First-principles data

G0W0+BSE run on Sc3Ga3WO12 (R3) finished: binding energy of the lowest Q = 0 exciton = 1.024 eV, energy of the first bright exciton = 4.743 eV, BSE refractive index at 589 nm = 2.250
r2SCAN+rVV10 with HSE06 band edges run on cubic CrN(100)/cubic SiGe(110) finished: valence band lineup (film measured from the substrate) = -0.792 eV, conduction band lineup (film measured from the substrate) = -0.182 eV